{"compound": "monoclinic LaCrO4(OH)", "space_group": "P2_1/c, monoclinic", "method": "r²SCAN", "elastic tensor component C46 [GPa]": 13.9}
{"compound": "monoclinic PtP2S6", "space_group": "C2, monoclinic", "method": "r²SCAN+rVV10 and r²SCAN", "elastic tensor component C44 [GPa]": 5.6, "elastic tensor component C55 [GPa]": 8.4, "elastic tensor component C66 [GPa]": 41.9, "elastic tensor component C15 [GPa]": -0.4, "elastic tensor component C25 [GPa]": -0.7, "elastic tensor component C35 [GPa]": 0.2}
{"compound": "hexagonal BaPd6Sn4", "space_group": "P-6m2, hexagonal", "method": "r²SCAN", "elastic tensor component C11 [GPa]": 143, "elastic tensor component C12 [GPa]": 107, "elastic tensor component C13 [GPa]": 85.5, "elastic tensor component C33 [GPa]": 138, "elastic tensor component C44 [GPa]": 28.0}
{"compound": "triclinic Cu2Mg(PO4)2", "space_group": "P1, triclinic", "method": "r²SCAN", "elastic tensor component C24 [GPa]": 15.0, "elastic tensor component C25 [GPa]": 9.8, "elastic tensor component C26 [GPa]": -19.1, "elastic tensor component C34 [GPa]": 35.5, "elastic tensor component C35 [GPa]": 19.5, "elastic tensor component C36 [GPa]": -3.3}